MgLiB$_{3}$C$_{3}$ (R$\bar{3}$c)
functional: r2SCAN
cell volume (hexagonal axes, Z = 12): 845.8 Å³

AgLiSe (Pmn2$_{1}$)
functional: vdW-DF-C09
cell volume: 120.3 Å³
number of atoms in the cell: 6
volume per atom: 20.05 Å³

Fe$_{10}$Mo$_{2}$Sm (Immm)
functional: r2SCAN
cell volume (26 atoms): 358.8 Å³

L12 Al$_{3}$Ti
functional: PET-MAD-S 1.6 (machine-learned potential)
cell volume (Z = 1): 62.04 Å³

C$_{7}$H$_{8}$N$_{4}$Te (P2$_{1}$)
functional: MACE-MPA-0+D3(BJ) (machine-learned potential)
cell volume: 454.9 Å³
number of formula units Z: 2

IrPt2Sn4 (R-3m)
functional: r2SCAN
cell volume (hexagonal axes): 441.3 Å³
number of atoms in the cell: 21

NbSmO$_{4}$ (P2$_{1}$/c)
functional: r2SCAN
cell volume (Z = 4): 310.6 Å³

V$_{2}$Mn$_{2}$CsO$_{7}$Cl (Pma2)
functional: r²SCAN+U
cell volume (Z = 2): 439.7 Å³
volume per atom: 16.91 Å³